Calculated properties

Formula & Space group & System & Theory & Theoretical E_gap [eV] \\
\hline
dipotassium hexabromoosmate (K2OsBr6) & C2/m & (1 1 0) surface, 11.7 Å film & HSE & 1.40 \\
SrCuIn5 & Cmcm & - & r²SCAN & 0.00 \\
Y6Sb3As2Se & C2/m & - & r2SCAN+rVV10 & 0.00 \\
In3As2 & R-3m & - & HSE12s & 0.00 \\
SrPbBr3Cl & Pmm2 & - & HSE & 3.63 \\
Hf2Ru5GeB2 & P4/mbm & - & HSE & 0.00 \\
BaW2O6 & Pmma & - & HSE & 0.00 \\
BeCdSe2 & P-4m2 & - & PBEsol+D3(BJ) & 1.38 \\
Hf5InPt4 & C2/m & - & HSE & 0.00 \\
NaAg4Cl5 & I4/mmm & +0.75% uniaxial strain along [001] & GGA-PBEsol & 0.92 \\
KAuBr3 & - & film, in (100) orientation,, about 11 Å thick (on the ordered crystal's own axes), with I for the outermost Br & MS0 & 0.59 \\
Al2NP & Pmn21 & +3% biaxial strain in the (001) plane, other dimensions held & evGW0@r2SCAN & 1.45 \\